Simulation summary

ilmenite-type MgGeO3 (R-3) by Boltzmann equation in the hybrid HSE06 => share of the lattice thermal conductivity that is tunnelling between modes at 300 K by the Boltzmann equation in HSE06 2.35 %, ratio of the best direction's lattice thermal conductivity to the worst's at 300 K by the Boltzmann equation in HSE06 1.29, lattice thermal conductivity in its worst direction at 300 K by the Boltzmann equation in HSE06 13.68 W/(m K), mean width of the phonons, as a share of their frequency, in HSE06 at 300 K 1.2 %, mean lattice thermal conductivity in HSE06 at 300 K 16.29 W/(m K)